Computed values

Crystal	Symmetry	Theory	Result
tetragonal MoSnInYS₈	I-4m2, tetragonal	DFT (PBEsol)	cell volume (24 atoms) 592.7 Å³; volume per atom 24.70 Å³
SbGaNAs	Pmm2	DFT (PBEsol)	unit-cell volume (12 atoms) 234.7 Å³
cubic Ag₂LiGe	Fm-3m, cubic	PET-OMAD-S (machine-learned potential)	unit cell volume 249.4 Å³; number of atoms in the cell 16
cubic Ag2O	Pn-3m	revPBE	unit cell volume 114.5 Å³; number of atoms in the cell 6
triclinic CuPbF₆	P-1, triclinic	r2SCAN+U	unit cell volume (8 atoms) 109.4 Å³
tetragonal Ir₂RuW	P4/mmm, tetragonal	DFT (r2SCAN)	volume of the conventional unit cell (Z = 1) 57.29 Å³
tetragonal lithium sulphate	I-42d, tetragonal	DFT (LDA)	volume of the conventional unit cell 279.4 Å³; number of formula units Z 4
cubic SnAu₄Sc	F-43m, cubic	DFT (PBEsol)	unit cell volume 465.7 Å³; number of atoms in the cell 24
TaIrSi	F-43m	TPSS	unit cell volume 207.9 Å³; number of atoms in the cell 12
trigonal AlGa₇TeSe₇	P3m1, trigonal	r2SCAN+D3(BJ)	unit cell volume 404.1 Å³; number of formula units Z 1; volume per atom 25.25 Å³
orthorhombic Ge₂Si	Cmc2₁, orthorhombic	DFT (r2SCAN)	cell volume (Z = 8) 522.4 Å³; volume per atom 21.77 Å³
tetragonal Al₂AgTi	P4/mmm, tetragonal	DFT (LDA)	unit-cell volume 61.19 Å³; number of formula units Z 1; volume per atom 15.30 Å³
monoclinic ordered Cd₀.₆Hg₀.₄Se₀.₈Te₀.₂	Cm, monoclinic	DFT (PBEsol)	unit cell volume (20 atoms) 590.0 Å³
trigonal Pt₂EuK₂	P-3m1, trigonal	DFT (PBE)	unit cell volume 153.8 Å³; number of formula units Z 1
irarsite (IrAsS)	P2₁3, cubic	hybrid DFT (HSE06)	conventional cell volume 193.3 Å³; number of atoms in the cell 12
Li4ZrPt3Au2	P4/mmm	DFT (r2SCAN)	unit-cell volume 151.8 Å³; number of atoms in the cell 10; volume per atom 15.18 Å³